DFT results

[GGA-PBEsol] BaIn2SiGe (I4mm): unit cell volume = 253.3 Å³, number of atoms in the cell = 10, volume per atom = 25.33 Å³
[GGA-PBEsol] NaTlO (P6_3mc): unit cell volume (Z = 2) = 118.8 Å³
[GGA-PBEsol] zincblende aluminum arsenide: volume of the conventional unit cell (8 atoms) = 183.7 Å³
[r²SCAN] Al2BP3 (I-4m2): volume of the unit cell (Z = 2) = 208.5 Å³
[r²SCAN] beryllium molybdate (P6_3): volume of the unit cell (12 atoms) = 235.3 Å³, volume per atom = 19.61 Å³
[r²SCAN] Mo3Pb (Pm-3n): volume of the unit cell = 137.1 Å³, number of atoms in the cell = 8, volume per atom = 17.14 Å³
[SevenNet-0 (machine-learned potential)] Mg2CdCaSe4 (Cm): unit cell volume = 476.3 Å³, number of atoms in the cell = 16
[r²SCAN] MgZr(BO3)2 (R-3): volume of the conventional unit cell (hexagonal axes) = 296.7 Å³, number of atoms in the cell = 30